{"compound": "monoclinic Fe3O2F5", "space_group": "P21/c", "method": "derived from the RPA on the spins' coupling (on r2SCAN+U's orbitals)", "lead of the best antiparallel order over parallel spins by the RPA [meV per magnetic atom]": 168}